First-principles data

compound & symmetry & functional & result \\
\hline
hexagonal AgIrS$_2$ & P6$_3$/mmc, No. 194 & DFT (r2SCAN) & mean Bader basin volume V$_{Bader}$ of Ag 25.3 Å^3; mean Bader basin volume V$_{Bader}$ of Ir 15.7 Å^3; mean Bader basin volume V$_{Bader}$ of S 18.7 Å^3 \\
tetragonal LaPtSi$_3$ & I4mm, No. 107 & DFT (r2SCAN) & mean Bader basin volume V$_{Bader}$ of La 20.4 Å^3; mean Bader basin volume V$_{Bader}$ of Pt 24.4 Å^3; mean Bader basin volume V$_{Bader}$ of Si 15.7 Å^3 \\
orthorhombic Ca$_2$PdAu$_3$ & Pmm2, No. 25 & DFT (r2SCAN) & mean Bader basin volume V$_{Bader}$ of Ca 13.7 Å^3; mean Bader basin volume V$_{Bader}$ of Pd 24.1 Å^3; mean Bader basin volume V$_{Bader}$ of Au 27.1 Å^3 \\
triclinic La$_2$Ge$_3$ & P-1, No. 2 & DFT (r2SCAN) & mean Bader basin volume V$_{Bader}$ of La 23.6 Å^3; mean Bader basin volume V$_{Bader}$ of Ge 26.3 Å^3 \\